Computed values

| crystal | space group | method | remark | result |
|---|---|---|---|---|
| SnLa2CaN | P4/mmm | TM | - | unit cell volume (Z = 1) 126.2 Å³ |
| GdSi | Pnma | r2SCAN+rVV10 | - | volume of the conventional unit cell 176.6 Å³; number of atoms in the cell 8; volume per atom 22.08 Å³ |
| TaNiCo4 | F-43m | optB88-vdW | - | unit cell volume (24 atoms) 282.8 Å³ |
| RuTi2 | P-3m1 | hybrid DFT (HSE06) | - | unit cell volume (6 atoms) 90.68 Å³; volume per atom 15.11 Å³ |
| SmGaSb2 | C2221 | DFT (r2SCAN) | - | conventional cell volume 420.0 Å³; number of atoms in the cell 16 |
| Sn3ZrTe8 | P2/m | rVV10 | - | unit cell volume (Z = 1) 399.9 Å³; volume per atom 33.33 Å³ |
| SrZrO3 | Pnma | MS2 | - | conventional cell volume 277.0 Å³; number of formula units Z 4 |
| rhombohedral vanadium trioxide | - | DFT-PBEsol | doubtful | unit cell volume (hexagonal axes, 30 atoms) 280.9 Å³ |
| Li4Si2TeSe4S | Cm | DFT-PBEsol | - | cell volume 552.8 Å³; number of atoms in the cell 24 |
| Pd12V2NbTi | I4/mmm | MACE-MPA-0 (machine-learned potential) | - | cell volume 486.3 Å³; number of formula units Z 2 |
| IrBa3N3 | P6_3/m | DFT-PBEsol | - | cell volume 305.8 Å³; number of atoms in the cell 14; volume per atom 21.84 Å³ |
| Nb2TaN5 | Cmc2_1 | DFT-PBEsol | - | conventional cell volume (Z = 4) 405.2 Å³; volume per atom 12.66 Å³ |
| CaTlCsBrI3 | Imm2 | hybrid DFT (HSE06) | - | unit cell volume 650.6 Å³; number of atoms in the cell 14; volume per atom 46.47 Å³ |
| vanadium(II) selenide | P6_3/mmc | DFT (r2SCAN) | - | unit cell volume 73.68 Å³; number of formula units Z 2 |
| alpha-pentatantalum trisilicide | I4/mcm | PET-OMATPES (a learned potential that was trained on r2SCAN), at its own relaxed structure and not DFT's | - | cell volume 506.6 Å³; number of atoms in the cell 32; volume per atom 15.83 Å³ |
| IrSbTe | P2_13 | DFT (r2SCAN) | - | cell volume (Z = 4) 268.1 Å³; volume per atom 22.34 Å³ |
| YBeO2F | C2221 | DFT (r2SCAN) | - | cell volume V (Z = 4) 215.6 Å³; volume per atom 10.78 Å³ |
| GaCa4LiAs4 | P2_1 | hybrid DFT (HSE06) | - | unit cell volume 485.0 Å³; number of formula units Z 2 |
| HfTeH2 | R3m | HISS | - | volume of the conventional unit cell (hexagonal axes, 12 atoms) 164.1 Å³ |
| monoclinic zirconium oxide | P2_1/c | DFT (r2SCAN) | - | cell volume V 141.6 Å³; number of atoms in the cell 12 |
| Cs4Pb4I3Cl9 | Pm | PET-MAD-S 1.6 (machine-learned potential) | - | volume of the conventional unit cell 746.9 Å³; number of atoms in the cell 20 |
| ScSe4 | P4/mcc | DFT (r2SCAN) | - | volume of the unit cell 242.5 Å³; number of formula units Z 2; volume per atom 24.25 Å³ |
| Se2S | C2 | r2SCAN+rVV10 | - | unit cell volume (Z = 2) 156.4 Å³ |
| SnPd5As | P4/mmm | r2SCAN+D3(BJ)-ATM | - | volume of the unit cell 112.6 Å³; number of formula units Z 1 |